Q: What does DFT-r2SCAN give for Mg16CdAl12 (space group I-43m)?
A: The lowest principal value of ρe-ph at 300 K from r2SCAN with any correction for spin-orbit interaction is 16.01 μΩ-cm.

Task: estimate the HSE06+SOC result for mobile holes (h⁺) in BeCdGe₂P₄ (space group #82).
Answer: thermoelectric power at 600 K and a carrier density of 1e+18 cm⁻³ 587 μV/K, thermoelectric power at 600 K and a carrier density of 1e+19 cm⁻³ 391 μV/K, thermoelectric power at 600 K and a carrier density of 1e+20 cm⁻³ 215 μV/K and thermoelectric power at 600 K and a carrier density of 1e+21 cm⁻³ 94 μV/K

Task: estimate the DFT-PBEsol result for the (100) surface of HfZrSn2S8 (space group I-4m2) (4.2 Å film).
Answer: VBM depth below vacuum 5.83 eV

Task: estimate the DFT-r2SCAN result for CaZr₄S₈ (space group #166).
Answer: density of states at the Fermi level 0.36 per eV per atom